First-principles data

When Na$_2$SnSe$_2$ [No. 62] is calculated with DFT-r2SCAN, the magnetic moment per formula unit is 0.00 μB.